Calculations on Ba₃P₆O₆N₈ [P3̄] with r²SCAN yield a vibrational free energy F_vib at T = 50 K of 98 meV atom⁻¹, a vibrational free energy F_vib at T = 100 K of 96 meV atom⁻¹, a vibrational free energy F_vib at T = 200 K of 89 meV atom⁻¹, a vibrational free energy F_vib at T = 298 K of 75 meV atom⁻¹, a vibrational free energy F_vib at T = 600 K of 4 meV atom⁻¹ and a vibrational free energy F_vib at T = 1000 K of -140 meV atom⁻¹.

Calculations on K3Nb3O6(BO3)2 [P31m] with r²SCAN yield a vibrational free energy F_vib at T = 50 K of 76 meV atom⁻¹, a vibrational free energy F_vib at T = 100 K of 74 meV atom⁻¹, a vibrational free energy F_vib at T = 200 K of 63 meV atom⁻¹, a vibrational free energy F_vib at T = 298 K of 45 meV atom⁻¹, a vibrational free energy F_vib at T = 600 K of -44 meV atom⁻¹ and a vibrational free energy F_vib at T = 1000 K of -216 meV atom⁻¹.